Calculated properties

MgPdAgIn (F-43m); r²SCAN; In 5p orbital occupancy per atom 2.9; E$_{F}$-referenced center of mass of the occupied In 5p partial DOS -3.10 eV
trigonal rubidium indium molybdate (P$\bar{3}$m1); r²SCAN; Rb 4p orbital occupancy per atom 6.0; band center ε_4p − E$_{VBM}$ of occupied Rb states -7.85 eV; In 5s orbital occupancy per atom 0.5; band center ε_5s − E$_{VBM}$ of occupied In states -5.38 eV; In 5p orbital occupancy per atom 0.7; band center ε_5p − E$_{VBM}$ of occupied In states -3.60 eV
BaCaGe4 (Immm); r²SCAN; Ba 5p orbital occupancy per atom 6.0; E$_{F}$-referenced center of mass of the occupied Ba 5p partial DOS -13.74 eV; Ge 4s orbital occupancy per atom 1.5; E$_{F}$-referenced center of mass of the occupied Ge 4s partial DOS -8.51 eV; Ge 4p orbital occupancy per atom 3.1; E$_{F}$-referenced center of mass of the occupied Ge 4p partial DOS -3.03 eV
orthorhombic ordered ZrGa$_{0.5}$Al$_{2.5}$ (Pbam); r²SCAN; Al 3p orbital occupancy per atom 2.1; E$_{F}$-referenced center of mass of the occupied Al 3p partial DOS -4.17 eV
Cs2Pb2Si2O7 (P-3m1); r²SCAN; Cs 5p orbital occupancy per atom 5.9; band center ε_5p − E$_{VBM}$ of occupied Cs states -6.32 eV; Pb 6s orbital occupancy per atom 1.6; band center ε_6s − E$_{VBM}$ of occupied Pb states -5.24 eV; Pb 6p orbital occupancy per atom 1.2; band center ε_6p − E$_{VBM}$ of occupied Pb states -2.36 eV
monoclinic C$_{15}$H$_{13}$BrO$_{3}$S (P2$_{1}$); r2SCAN+rVV10; S 3p orbital occupancy per atom 3.6; band center ε_3p − E$_{VBM}$ of occupied S states -3.69 eV; Br 4p orbital occupancy per atom 5.0; band center ε_4p − E$_{VBM}$ of occupied Br states -3.23 eV
rhombohedral Sn$_{2}$Ga (R$\bar{3}$m); r²SCAN; Sn 5p orbital occupancy per atom 2.4; E$_{F}$-referenced center of mass of the occupied Sn 5p partial DOS -3.25 eV
tetragonal InCe$_{2}$Ge$_{2}$ (P4/mbm); r²SCAN; Ce 5d orbital occupancy per atom 2.2; E$_{F}$-referenced center of mass of the occupied Ce 5d partial DOS -2.31 eV; Ce 4f orbital occupancy per atom 1.1; E$_{F}$-referenced center of mass of the occupied Ce 4f partial DOS -0.51 eV; In 5s orbital occupancy per atom 1.2; E$_{F}$-referenced center of mass of the occupied In 5s partial DOS -5.49 eV
tetragonal SnZn$_{4}$Ag$_{3}$Sr$_{2}$ (P$\bar{4}$m2); r²SCAN; Sn 5p orbital occupancy per atom 3.9; E$_{F}$-referenced center of mass of the occupied Sn 5p partial DOS -2.68 eV
monoclinic AlLa$_{2}$Ge$_{2}$ (C2/m); r²SCAN; Ge 4s orbital occupancy per atom 1.3; E$_{F}$-referenced center of mass of the occupied Ge 4s partial DOS -8.67 eV; Ge 4p orbital occupancy per atom 2.9; E$_{F}$-referenced center of mass of the occupied Ge 4p partial DOS -2.51 eV
rhombohedral SnZn$_{2}$Au$_{4}$Cu (R$\bar{3}$m); r²SCAN; Cu 3d orbital occupancy per atom 9.8; E$_{F}$-referenced center of mass of the occupied Cu 3d partial DOS -2.72 eV; Au 5d orbital occupancy per atom 9.7; E$_{F}$-referenced center of mass of the occupied Au 5d partial DOS -5.02 eV; Zn 3d orbital occupancy per atom 10; E$_{F}$-referenced center of mass of the occupied Zn 3d partial DOS -7.89 eV
tetragonal InMg$_{4}$La$_{5}$ (P4/mmm); r²SCAN; La 5d orbital occupancy per atom 2.6; E$_{F}$-referenced center of mass of the occupied La 5d partial DOS -1.14 eV; La 4f orbital occupancy per atom 0.1; E$_{F}$-referenced center of mass of the occupied La 4f partial DOS -0.67 eV; In 5s orbital occupancy per atom 1.2; E$_{F}$-referenced center of mass of the occupied In 5s partial DOS -5.35 eV